Simulation summary

BaPt3 (R-3m, No. 166), (10-11) surface plane, outermost layer half a layer of Pt, subsurface Pt and Ba by DFT (r2SCAN) → surface energy 1.4 J/m²
YMo2Fe5Co5 (P-1) by DFT (r2SCAN) → resistivity times mean free path along worst axis 20.4 ×10⁻¹⁶ Ω m², spin polarisation of current 42 %
Mg5Pd4Ga (P4/mmm, No. 123) by DFT (r2SCAN) → field gradient Vzz (Ga) -0.72 ×10²¹ V/m², field gradient's asymmetry (Ga) 0.00, quadrupole coupling size (Ga) 2.96 MHz, highest NQR line (Ga) 1.48 MHz
Rb3Sc2CrTe6 (C2/m, No. 12) by r2SCAN+rVV10 → field gradient Vzz (Sc) 0.31 ×10²¹ V/m², field gradient's asymmetry (Sc) 0.21, quadrupole coupling size (Sc) 1.64 MHz, highest NQR line (Sc) 0.351 MHz, field gradient Vzz (Cr) -0.25 ×10²¹ V/m², field gradient's asymmetry (Cr) 0.92
CuNiCr2O8 (C2/m, No. 12) by r2SCAN+U and HSE06 (remark: has imaginary modes) → electronic permittivity 4.63, refractive index 2.15, birefringence 0.188, reflectance below the gap 0.133, electronic polarisability 18.3 Å³ per formula unit, highest polar longitudinal frequency 1027 cm-1
C6H6Cl6FeO9Ru2 (P-1, No. 2), at 0.5 GPa by DD-RSH-CAM → net moment 0.1 μB per atom
GdB6 (Pm-3m) by DFT (r2SCAN) → energy of formation -0.5 eV per atom
GaHfSbO6 (P42nm) by DFT (r2SCAN) → volume 11 Å³ per atom
Sr3Ru2Sn7 (Cmmm, No. 65) by DFT (r2SCAN) → states at the Fermi level per eV per atom of its element (Sr 4d) 0.42, states at the Fermi level per eV per atom of its element (Ru 4d) 0.93, states at the Fermi level per eV per atom of its element (Sn 5s) 0.075, states at the Fermi level per eV per atom of its element (Sn 5p) 0.46
SrBiCuOSe2 (P21/m, No. 11), valence-band holes by HSE06 + spin-orbit coupling → Seebeck coefficient at 900 K (doping 1e+18 per cm³) 738 μV/K, Seebeck coefficient at 900 K (doping 1e+19 per cm³) 556 μV/K, Seebeck coefficient at 900 K (doping 1e+20 per cm³) 358 μV/K, Seebeck coefficient at 900 K (doping 1e+21 per cm³) 163 μV/K
SrGe2VO7 (C2, No. 5) by r2SCAN+U → energy above hull 76 meV/atom, density 4.75 g/cm³
Hf2ZrPbSe8 (P3m1) by r2SCAN+SOC (remark: doubtful: it includes the strain energy of another functional's geometry) → energy of formation -1.2 eV per atom
ScPtGaAl, (110)-oriented slab, ~12 Å thick, indexed on the ordered crystal's axes, outermost Sc replaced by Zr by DFT (r2SCAN) → work function 3.5 eV
RhAsO4 (Cmmm, No. 65) by DFT (r2SCAN) → field gradient Vzz (Rh) 2.42 ×10²¹ V/m², field gradient's asymmetry (Rh) 0.09, field gradient Vzz (As) -9.04 ×10²¹ V/m², field gradient's asymmetry (As) 0.32, quadrupole coupling size (As) 68.0 MHz, highest NQR line (As) 34.6 MHz
BaLaAlO4 (P212121, No. 19), valence-band holes by r2SCAN + spin-orbit coupling → highest power factor over relaxation time (300 K) 15 ×10¹⁰ W/(m K² s), highest power factor over relaxation time (600 K) 21 ×10¹⁰ W/(m K² s), highest power factor over relaxation time (900 K) 22 ×10¹⁰ W/(m K² s)
Sn3GeO8 (Pmmm), N substituting for O (site 4 of 4), 1 in 16 by PBEsol+D3(BJ) (remark: doubtful: it includes the strain energy of another functional's geometry) → substitution energy 4.2 eV
SrNb2O6 (C2/m, No. 12) by DFT (r2SCAN) → lowest optical phonon at the zone centre (negative if imaginary) 111.1 cm⁻¹, mean lattice thermal conductivity at 300 K 6.059 W/(m K), mean lattice thermal conductivity at 300 K with a single isotope of each element 6.069 W/(m K)
Sm(IO3)3 (P21/c, No. 14), substitutional sulfur impurity at the oxygen site, Wyckoff position 4e at (0.36, 0.66, 0.05), chemical potentials fixed by the host's decomposition products by r2SCAN with HSE06 band edges (remark: further charges may be stable) → formation energy with Fermi level in mid gap 8.09 eV
Li2Mg2P3O9N (P213, No. 198), phosphorus vacancy by hybrid DFT (HSE06) → transition level above valence band (-2/-3) 4.22 eV, transition level below conduction band (-2/-3) 3.24 eV
monolayer MoSSe (Se side down) on Y(10-10) by r2SCAN+rVV10 with HSE06 band edges (remark: this method failed a lab check: a barrier's change between two contacts, against spectra) → electron barrier 0.666 eV, hole barrier 1.281 eV
Pd2GaSn3 (I-42d, No. 122) by DFT (r2SCAN) → volume 21 Å³ per atom
Ge2SiC (P3m1, No. 156) by DFT (r2SCAN) → lowest optical phonon at the zone centre (negative if imaginary) 62.35 cm⁻¹
CsYSe4 (P4/nbm, No. 125), temperature: 600 K by r2SCAN+rVV10 → lattice thermal conductivity 0.86 W/(m K), isotopically pure lattice thermal conductivity 0.87 W/(m K), lattice thermal conductivity in 100 nm grains 0.72 W/(m K), lattice thermal diffusivity 0.61 mm²/s, isochoric heat capacity 1.41 MJ/(m³ K), heat capacity weighted anharmonic linewidth percent of frequency 5.8
Ba2GaTe (Cmcm, No. 63) by r2SCAN+rVV10 → calculated band gap with spin-orbit coupling 0.00 eV
wurtzite-stannite Cu2CdGeS4, cadmium vacancy, under the most favorable growth conditions for the defect by r2SCAN with HSE06 band edges (remark: further charges may be stable) → formation energy with Fermi level at valence band top (charge 0) 2.29 eV, formation energy with Fermi level at valence band top (charge -2) 2.60 eV
Ru7Co (Fm-3m, No. 225), under biaxial strain of -1.6% in the (001) plane by hybrid DFT (HSE06) → density of states within about 0.2 eV of the Fermi level 0.773 states/eV per atom, energy relative to the unstrained cell 13.22 meV/atom, mean in-plane stress, positive in tension -10.51 GPa
LaCeNi2Ge4 (Amm2, No. 38) by DFT (r2SCAN) → plasma frequency 3.27 eV, rms Fermi velocity 3.66 ×10⁵ m/s, resistivity times mean free path 18.5 ×10⁻¹⁶ Ω m², lowest plasma frequency 2.62 eV, highest plasma frequency 3.56 eV, resistivity times mean free path along best axis 15.3 ×10⁻¹⁶ Ω m²
AgMgCrF6 (P-31c, No. 163) by hybrid DFT (HSE06) → calculated least direct gap 5.03 eV
Rh4NiAu (P4/mmm, No. 123) by DFT-PBEsol → lowest optical phonon at the zone centre (negative if imaginary) 79.01 cm⁻¹
pyrochlore-type La2Zr2O7, (111) surface plane by DFT (r2SCAN) (remark: may be polar) → surface energy 1.5 J/m²
SrAuPdSi2 (I-4m2, No. 119) by HSE12s+SOC → calculated band gap 0.0 eV
SnPt3Te8 (P-3m1), +2% biaxial strain in the (0001) plane, other dimensions held by rev-vdW-DF2 → density of states within about 0.4 eV of the Fermi level 0.425 states/eV per atom, energy relative to the unstrained cell 10.68 meV/atom, mean in-plane stress, positive in tension 3.119 GPa